Simulation summary

Zr2CeGeO8 (space group #121) / r2SCAN / splitting between the lowest and second-lowest conduction bands: 0.00 eV / effective mass of a hole (m*_h): 1.9 m₀ / density of states effective mass of holes: 5.4 m₀ / valence band effective density of states N_v at 300 K: 3.2e+20 cm⁻³ / valence-band separation E_v1 − E_v2: 0.25 eV